Simulation summary

In3Al3Si5O16 (P21); r²SCAN; net magnetic moment 0.00 μB per formula unit